Simulation summary

wurtzite AlP, (10-10)-oriented surface
functional: r2SCAN
VBM depth below vacuum: 5.90 eV

cubic aluminum arsenide (110) with a cubic rubidium selenide (110) overlayer
functional: r2SCAN+rVV10 with HSE06 band edges
valence band offset E_v(film) − E_v(substrate): -1.11 eV
conduction band offset E_c(film) − E_c(substrate): -0.463 eV

Ba2ScHfS6 in Fm-3m, no. 225
functional: r2SCAN+rVV10
Ba 5d PDOS at E_F (states/eV/Ba atom): 0.068
Sc 3d PDOS at E_F (states/eV/Sc atom): 0.009
Hf 5d PDOS at E_F (states/eV/Hf atom): 0.009
S 3p PDOS at E_F (states/eV/S atom): 0.62

NaTlMg2F6 in P4/mmm, no. 123
functional: r2SCAN
sodium electric field gradient (V_zz): 0.007 ×10²¹ V/m²
quadrupole asymmetry parameter for sodium: 0.00
Na quadrupolar coupling constant C_Q (absolute value): 0.017 MHz
highest zero-field quadrupole resonance frequency of the Na nuclei: 0.008 MHz
thallium electric field gradient (V_zz): 1.06 ×10²¹ V/m²
quadrupole asymmetry parameter for thallium: 0.00

Na3GdI3Br3 in R3, no. 146
functional: r2SCAN+rVV10
E_above_hull: 34 meV/atom
atomization energy per atom: 3.35 eV atom⁻¹
ρ: 4.15 g/cm^3
energy of formation including the spin-orbit interaction: -1.687 eV atom⁻¹

Sr2Ru4Ge2AsP in Amm2, no. 38
functional: MACE-MPA-0 (machine-learned potential)
frequency of the lowest Γ-point optical mode (negative values denote imaginary frequencies): 86.24 cm^-1

Tl2HgSiSe4 in I-42m, no. 121, +3% (100) biaxial strain, out-of-plane dimension fixed
functional: MN12-SX
calculated lowest direct bandgap: 1.958 eV

M-type HoTaO4, Ho_i defect, defect formation energy minimized over growth conditions
functional: r2SCAN with HSE06 band edges
formation energy at the VBM for charge state +3: -6.00 eV
formation energy at the VBM for charge state +2: -2.25 eV
formation energy at the VBM for charge state +1: 1.86 eV
formation energy at the VBM for charge state 0: 6.60 eV

Co2Al5 in P6_3/mmc, no. 194
functional: r2SCAN
coefficient of thermal expansion (CTE) in the a direction at 300 K: 8.5 ppm/°C
coefficient of linear thermal expansion (CLTE) parallel to b at 300 K: 8.5 ppm/°C
α_c(300 K): 11.5 ppm/°C

AuAlS2 in I-42d
functional: r2SCAN
frequency of the lowest Γ-point optical mode (negative values denote imaginary frequencies): -50.47 cm^-1

TiBi in P6_3/mmc, no. 194
functional: r2SCAN
bare intraband plasma frequency ħω_p: 1.60 eV
energy of the lowest plasmon mode: 16.62 eV
solar absorptance at zero transmittance: 51 %
luminous transmittance of a 10 nm thick film: 25 %
average interband contribution to Im(ε) in the 800–2500 nm range: 26

Ba3Gd4O9 in R32, no. 155, (10-11)-oriented surface, terminated by O over BaO, from the bulk band edges
functional: r2SCAN
E_vac − E_CBM: 0.91 eV